Computed values

Co3Cu2Al2 (R3m), (11-20) surface, 5.2 Å film; DFT (r2SCAN); surface energy: 1.60 J/m²
PdPtTe2 (P-6m2), 2 + 2 superlattice; DFT (r2SCAN); calculated band gap: 0.00 eV
K2CaCoF6 (P2/m); r²SCAN+U; magnetic moment: 0.00 μB per atom
TaV6Mo2 (C2/m); DFT (r2SCAN); resistivity times mean free path along worst axis: 10.8 ×10⁻¹⁶ Ω m²; spin polarisation of current: 8 %